Simulation summary

compound & space group & system & theory & surface ionization energy [eV] \\
\hline
Ba$_2$Cd(BO$_3$)$_2$ (001) surface & C2/m & outermost layer Ba, subsurface 2 O, from the bulk band edges & r2SCAN meta-GGA & 4.25 \\
ordered Cd$_{0.5}$Zn$_{0.5}$Te (11$\bar{1}$) surface & Cm & outermost layer CdZnTe$_2$, subsurface CdZnTe$_2$, from the bulk band edges & HSE06 hybrid DFT & 5.69 \\
BaSrZnAs$_2$ (100) surface & Cmc2$_1$ & outermost layer BaSrZnAs$_2$, subsurface BaSrZnAs$_2$, from the bulk band edges & r2SCAN+rVV10 & 3.57 \\
Mg$_3$Nb$_2$O$_8$ (20$\bar{1}$) surface & C2/m & outermost layer Mg$_2$O$_2$, subsurface O, from the bulk band edges & HSE06 hybrid DFT & 7.07 \\
BaTi$_6$O$_{13}$ (100) surface & P$\bar{1}$ & outermost layer O, subsurface O and TiO, from the bulk band edges & r2SCAN meta-GGA & 7.41 \\
CaAl6(SO4)4(OH)12 & R-3m & (0001) surface, ending in O (out of 4 O) over S, 3 O (out of 4 O) and 3 H, from the bulk band edges & r2SCAN+rVV10 & 9.13 \\
Rb$_2$VF$_2$Cl$_4$ (110) surface & C2/m & film 5.6 angstroms in thickness & GGA-PBEsol & 5.49 \\
ordered AgIn$_{0.5}$Ga$_{0.5}$O$_2$ (01$\bar{1}$1) surface & P$\bar{3}$m1 & outermost layer half a layer of Ga, subsurface O, from the bulk band edges & HSE06 hybrid DFT & 5.75 \\